Calculated properties

## rutile MgF$_2$ (P4$_2$/mnm, no. 136), Cl-for-F substitution
HSE06 results
remark: further charges may be stable
(2+/0) defect level above the top of the valence band: 1.46 eV
(2+/0) defect level below the bottom of the conduction band: 8.02 eV

## PtS2 (R-3m), interstitial Li
HSE06 results
remark: further charges may be stable
(+/0) defect level above the top of the valence band: 2.00 eV
(+/0) defect level below the bottom of the conduction band: 0.07 eV